Computed values

Crystal  Space group  Case  Method  Remark  Result
C12H12BiBr3N2  P-1  -  r²SCAN shifted to the HSE06 gap+SOC  -  long-wavelength refractive index 1.92; high-frequency dielectric constant 3.68; refractive index at 589 nm 2.00; zero-frequency electronic birefringence Δn(0) 0.208; Δn at 589 nm 0.225; Abbe number (ν_d) 14
amorphous SiO2  -  Ta on Si's site, mean over sites  r²SCAN  the same calculation in HSE06 failed its lab check; a learned potential made the glass  (+/0) charge transition level above the VBM 3.78 eV; (0/-) charge transition level above the VBM 5.15 eV